DD-RSH-CAM with spin-orbit coupling run on Sr4SeS3 [C2/m] finished: calculated bandgap = 4.02 eV
r²SCAN+rVV10 run on C11H24BrNO2 [P-1] finished: electron effective mass m* = 10.00 m_0
DFT-r2SCAN run on Pd3ZnSb [P21/m] finished: unscreened free-electron (Drude) plasma energy = 5.45 eV, lowest bare plasma energy over all polarisations = 4.20 eV, lowest plasmon frequency = 13.85 eV, −Re(ε)/Im(ε) at a wavelength of 633 nm = 0.22, solar-weighted absorptance of an optically thick sample = 38 %, T_lum (film thickness 10 nm) = 32 %
r²SCAN+rVV10 run on C8H9NO4S [P-1] finished: ΔE_hull = 206 meV per atom, E_coh = 4.82 eV atom⁻¹, crystallographic density Dx = 1.60 g/cm3
N12-SX run on Ba2SSe [R-3m], -2.4% uniaxial strain along [0001], other dimensions held finished: calculated bandgap = 3.02 eV
PET-OMat-S (machine-learned potential) run on LaAg2AlIn [I4mm], 3 + 3 superlattice finished: volume = 23.4 A^3/atom
DFT-r2SCAN run on Fr3Mg2F7 [I4/mmm] finished: principal EFG component Vzz at the Mg site = -1.12 ×10²¹ V/m², ηQ(Mg) = 0.00, size of the Mg NMR quadrupolar coupling CQ = 5.37 MHz, highest nuclear quadrupole resonance frequency of magnesium = 1.61 MHz
r²SCAN + spin-orbit coupling run on SrLaCuTe2S [Cmcm], n-type carriers (remark: The undoped crystal's own electrons and holes change the coefficient by 10 μV/K or more up to 10¹⁸ per cm³ at 900 K, and the second set's often at heavier doping and lower temperature too. Those values hang on the gap, and on giving electrons and holes the same relaxation time. r2SCAN usually makes a gap too narrow. HSE06 gives these bands a gap of 1.07 eV) finished: thermopower S with 1e+18 carriers/cm³ at 600 K = -517 μV/K, thermopower S with 1e+19 carriers/cm³ at 600 K = -321 μV/K, thermopower S with 1e+20 carriers/cm³ at 600 K = -142 μV/K, thermopower S with 1e+21 carriers/cm³ at 600 K = -42 μV/K